r2SCAN+rVV10 gives Fr₂SiP₂ in Ibam a theoretical band gap of 1.40 eV.
r2SCANh predicts that SrLaBiZrO6 in R3 has a theoretical band gap of 4.53 eV.
G0W0 with spin-orbit coupling gives Sb₃AsTe₆ in P2₁/m a theoretical band gap of 0.28 eV.
HSE06 predicts that a (112̄0)-oriented Ca₂Ni₃CuSi₂ surface in P3m1 (d_slab = 4.0 Å) has a theoretical band gap of 0.00 eV.
LAK predicts that BeCd₅Te₆ in P3m1 has a theoretical band gap of 1.52 eV.
HSE06 gives Rb₂LaYO₄ in P2/m a theoretical band gap of 4.61 eV.
r²SCAN predicts that RbCr₅Se₈ in C2/m has a theoretical band gap of 0.49 eV.
HSE06 predicts that C12H26Br2N2O2 in P-1 has a theoretical band gap of 6.40 eV.